[DFT-LDA] AlB2-type manganese diboride in P6/mmm, no. 191: unit cell volume = 21.51 Å³, number of atoms in the cell = 3, volume per atom = 7.170 Å³